{"formula": "MoBe12", "sg": "I4/mmm", "observed": "density = 3.03 g/cm³ (X-ray density); MoBe12 (phase not stated): Young's modulus = 103 GPa (ceramic, 1144 K)", "xc": "r2SCAN", "shear modulus [GPa]": 164, "Young's modulus [GPa]": 357, "Poisson ratio": 0.09, "density [g/cm³]": 3.11, "hydrostatic bulk modulus [GPa]": 144, "universal anisotropy index": 0.09}
{"formula": "GaNbF6", "sg": "R-3", "xc": "r2SCAN", "shear modulus [GPa]": 3, "Young's modulus [GPa]": 9}
{"formula": "CuAl3P2Se2", "sg": "P-4m2", "xc": "r2SCAN", "shear modulus [GPa]": 39, "Young's modulus [GPa]": 102}
{"formula": "Hf3RhCu2Al3", "sg": "P-62m", "xc": "r2SCAN", "shear modulus [GPa]": 75.6, "Young's modulus [GPa]": 194, "Poisson ratio": 0.28, "density [g/cm³]": 9.55, "hydrostatic bulk modulus [GPa]": 150, "universal anisotropy index": 0.70}